At the r2SCAN+U level, monoclinic Zn2Mn(PO4)2 in P2_1/c (T = 600 K) shows a frequency below which heat is carried (50%) of 52 cm-1 and a frequency below which heat is carried (90%) of 225 cm-1.
At the DFT (r2SCAN) level, the (130) face of orthorhombic ScPt2Si in Cmcm shows a work function of 4.4 eV.
At the hybrid DFT (HSE06) level, cubic Mg3ZnTe4 in P-43m shows an electronic permittivity of 5.50, a refractive index of 2.35, a birefringence of 0.000, a reflectance below the gap of 0.162 and an electronic polarisability of 36.7 Å³ per formula unit.
At the DFT (r2SCAN) level, monoclinic UZr2N3 in C2/m shows an energy of formation of -1.8 eV per atom.
According to r2SCAN+U+rVV10, the (110) face of monoclinic Rb2WCl6 in C2/m (outermost layer RbCl3, subsurface W) has an outer atoms move out from slab middle (Cl) of 0.03 Å and an outer atoms move out from slab middle (Rb) of -0.18 Å.
At the DFT (r2SCAN) level, hexagonal Cu3Au3Ga in P6_3/m shows a shear modulus of 24.1 GPa, a Young's modulus of 68.5 GPa, a Poisson ratio of 0.42, a density of 13.7 g/cm³, a hydrostatic bulk modulus of 145 GPa and a universal anisotropy index of 0.59.
At the DFT (r2SCAN) level, tetragonal VRh2Zn in P4/mmm shows a magnetisation of 0.22 T and a spin polarisation at Fermi level of 85 %.
According to DFT (r2SCAN), MoCrAs4 in Cm has an elastic constant (C11) of 260 GPa, an elastic constant (C12) of 45.4 GPa, an elastic constant (C13) of 47.6 GPa, an elastic constant (C22) of 195 GPa, an elastic constant (C23) of 66.0 GPa and an elastic constant (C33) of 216 GPa.
According to DFT (r2SCAN), primitive tetragonal LuRh4B4 has a wavelength (dip in reflectance) of 490 nm and a reflectance (dip in reflectance) of 48 %.
At the r2SCAN+rVV10 level, tetragonal Ca2Cu6P5 in I4/mmm shows a shear modulus of 57 GPa and a Young's modulus of 147 GPa.
At the DFT (r2SCAN) level, cubic Ti6Ir7Al16 in Fm-3m shows a volume of 15 Å³ per atom.
At the DFT (r2SCAN) level, tetragonal YScV2O8 in I-4m2 shows a density of 4.02 g/cm³, an energy above competing phases of 17 meV/atom and a cohesive energy of 6.55 eV/atom.